crystal  symmetry  method  result
calcium titanium tin oxide Ca8TiSn15O40  Cm  HSE06  unit cell volume (128 atoms) 1801 Å³
CaSiF6  P63/m  r2SCAN  unit cell volume (Z = 2) 208.0 Å³; volume per atom 13.00 Å³
barium niobium oxide BaNb2O6  Pbam  PBEsol  unit cell volume 246.9 Å³; number of atoms in the cell 18
HfTaN  Cmmm  HISS  unit cell volume (12 atoms) 170.9 Å³
alpha-ZrNCl  Pmmn  r²SCAN+rVV10  cell volume V 117.9 Å³; number of atoms in the cell 6
Ca4ZnSe5  I-4m2  PBEsol  cell volume 631.5 Å³; number of formula units Z 2
magnesium vanadium chloride MgVCl6  R-3  MACE-MPA-0 (machine-learned potential)  volume of the conventional unit cell (hexagonal axes) 553.7 Å³; number of formula units Z 3; volume per atom 23.07 Å³
Ga3AlPSb3  R3m  r2SCAN  conventional cell volume (hexagonal axes, 24 atoms) 644.0 Å³; volume per atom 26.83 Å³
cubic perovskite CsSnF3  -  PET-MAD-S 1.6 (machine-learned potential)  unit cell volume 105.7 Å³; number of formula units Z 1
lithium yttrium silver phosphide LiYAgP2  Pmmm  PBEsol  conventional cell volume (5 atoms) 83.68 Å³
Pt2ZrIn intermetallic  Fm-3m  PBE  volume of the conventional unit cell 295.2 Å³; number of formula units Z 4; volume per atom 18.45 Å³
Pb3S2Se  P-3m1  PET-MAD-S 1.6 (machine-learned potential)  unit cell volume 166.0 Å³; number of formula units Z 1
1T-TaS2  P-3m1  sX-LDA  volume of the unit cell (3 atoms) 55.22 Å³
hafnium germanide Hf5Ge3  P63/mcm  r2SCAN  volume of the conventional unit cell (Z = 2) 302.4 Å³
Pd5TlAs  P4/mmm  r2SCAN  conventional cell volume 115.6 Å³; number of formula units Z 1; volume per atom 16.51 Å³
Ti2VSe6  C2/m  HSE06+D3(BJ)  cell volume V 368.8 Å³; number of atoms in the cell 18
ordered Zr0.5Ti0.5Zn2  Pmmm  r2SCAN  unit cell volume 95.89 Å³; number of atoms in the cell 6; volume per atom 15.98 Å³
Co2Al3 intermetallic  I4/mmm  WC  cell volume V (Z = 2) 120.9 Å³
titanium thallium aluminum arsenide TiTlAlAs2  P-4m2  PBE  unit-cell volume 131.8 Å³; number of formula units Z 1
Pd  Im-3m  EAM (force field)  volume of the conventional unit cell (2 atoms) 30.34 Å³
actinium manganese sulfide Ac2Mn2S5  C2/m  r2SCAN  cell volume (Z = 2) 421.6 Å³; volume per atom 23.42 Å³
L12 HfPt3  -  BEEF-vdW  volume of the unit cell 66.27 Å³; number of formula units Z 1
ordered CdSe0.5Te0.5  Pmn21  bond-order (force field)  unit-cell volume (8 atoms) 244.5 Å³; volume per atom 30.56 Å³
PbGe8Si3  P3m1  GFN1-xTB (tight binding)  cell volume V (Z = 1) 300.6 Å³; volume per atom 25.05 Å³
Mg4La2PtPd intermetallic  Amm2  r2SCAN  volume of the conventional unit cell (16 atoms) 377.9 Å³
Ir2BiSbSe2  P21  HSE06  cell volume V (12 atoms) 243.9 Å³
Lu2AuO2F3  R-3m  r2SCAN  volume of the conventional unit cell (hexagonal axes) 351.8 Å³; number of atoms in the cell 24
Ta2CN  I41/amd  r2SCAN  unit-cell volume 174.6 Å³; number of formula units Z 4
rock-salt CuO  -  PBE  cell volume V (8 atoms) 76.53 Å³
Sr2Pd2Mg intermetallic  C2/c  r2SCAN  volume of the conventional unit cell 515.6 Å³; number of atoms in the cell 20; volume per atom 25.78 Å³
Ta2Rh3Pd3 intermetallic  Pmmm  r2SCAN  volume of the unit cell 118.3 Å³; number of formula units Z 1
WMoN2  Pmm2  RPBE  unit cell volume 41.85 Å³; number of formula units Z 1